DFT results

rhombohedral KSeTeY in R3m was studied in rev-vdW-DF2, where its conventional cell volume (hexagonal axes, Z = 3) equals 379.3 Å³.
Within GGA-PBEsol, tetragonal As$_{4}$La$_{8}$PSb$_{3}$ in I4/mmm is found to have a conventional cell volume of 965.9 Å³ and a number of formula units Z of 2.
CuP2O6 in Pbam was studied in r²SCAN, where its conventional cell volume equals 253.4 Å³ and its number of atoms in the cell equals 18.
trigonal AlAsBBi in P3m1 was studied in PET-OMat-S (machine-learned potential), where its conventional cell volume (Z = 1) equals 84.90 Å³.
Within GGA-PBEsol, zircon-type lutetium phosphate in I4$_{1}$/amd is found to have a conventional cell volume of 274.8 Å³ and a number of atoms in the cell of 24.
Within r²SCANh, La3CuSnS7 in P63 is found to have a conventional cell volume (Z = 2) of 566.2 Å³ and a volume per atom of 23.59 Å³.
monoclinic CrFe$_{2}$Li$_{3}$O$_{6}$ in C2/m was studied in PBE+U, where its conventional cell volume equals 223.4 Å³ and its number of formula units Z equals 2.
Within PET-OMAD-S (machine-learned potential), cubic AsIn$_{2}$P in F$\bar{4}$3m is found to have a conventional cell volume of 1714 Å³, a number of formula units Z of 16 and a volume per atom of 26.78 Å³.